Q: What does r2SCAN+rVV10 give for ordered Mg₀.₂Zn₀.₈Se (space group P3m1, #156)?
A: The volume of the conventional unit cell (20 atoms) is 463.6 Å³.

Q: What does PET-OMat-S (machine-learned potential) give for MnFeNi₂ (space group Imm2, #44)?
A: The unit cell volume (8 atoms) is 88.26 Å³.

Task: estimate the HSE12s+SOC result for Rh₃Hg₂Sb (space group P3̄m1, #164).
Answer: unit cell volume (Z = 1) 98.85 Å³ and volume per atom 16.48 Å³

Q: What does r2SCAN give for Zr6RuSn2 (space group P-62m)?
A: The cell volume is 196.8 Å³ and the number of atoms in the cell is 9.

Q: What does r2SCAN+U give for Sr4Ni3O9 (space group P321)?
A: The volume of the conventional unit cell is 601.4 Å³, the number of formula units Z is 3 and the volume per atom is 12.53 Å³.

Task: estimate the r2SCAN+rVV10 result for CsMnAs (space group P4/nmm, #129).
Answer: volume of the unit cell (Z = 2) 169.1 Å³

Task: estimate the r2SCAN result for Au₅Al₆O₁₂ (space group Amm2, #38).
Answer: conventional cell volume 1018 Å³ and number of atoms in the cell 92

Task: estimate the r2SCAN+SOC result for Sr2SbBr (space group I41/amd).
Answer: unit cell volume 585.0 Å³ and number of atoms in the cell 16

Q: What does r2SCAN give for MgYCuZn (space group F4̄3m, #216)?
A: The unit cell volume is 300.7 Å³, the number of atoms in the cell is 16 and the volume per atom is 18.80 Å³.

Q: What does vdW-DF2 give for hexagonal Pd2Ge (space group P-62m)?
A: The cell volume (Z = 3) is 155.2 Å³.

Task: estimate the r2SCAN+rVV10 result for Th6Mn23-type Hf₆Co₂₃.
Answer: conventional cell volume (116 atoms) 1471 Å³

Q: What does r2SCAN+U give for YCu2O4 (space group C2/c)?
A: The conventional cell volume (Z = 4) is 304.4 Å³ and the volume per atom is 10.87 Å³.